1. tetragonal SrAgSeH (P4/nmm): PBEsol+D3(BJ) cell volume (Z = 2) 143.2 Å³
2. TaFe4Zn (F-43m): HISS (remark: doubtful) volume of the conventional unit cell 335.5 Å³, number of atoms in the cell 24
3. monoclinic MgZr₂Zn intermetallic (Cm): r2SCAN unit cell volume 161.6 Å³, number of formula units Z 2
4. tetragonal tungsten digermanide (I4/mmm): r²SCAN+SOC volume of the unit cell 90.38 Å³, number of formula units Z 2, volume per atom 15.06 Å³
5. monoclinic sodium rhodium fluoride NaRhF₄ (P2₁/c): r2SCAN volume of the conventional unit cell (Z = 4) 307.9 Å³
6. hexagonal cesium manganese oxide Cs₆MnO₄ (P6₃mc): PBE+U unit cell volume 643.9 Å³, number of atoms in the cell 22
7. AuNiS2 (R-3m): PBEsol unit-cell volume (hexagonal axes) 200.7 Å³, number of formula units Z 3, volume per atom 16.72 Å³
8. monoclinic sodium palladium bromide Na₂PdBr₆ (P2₁/c): r²SCAN+rVV10 cell volume 472.5 Å³, number of formula units Z 2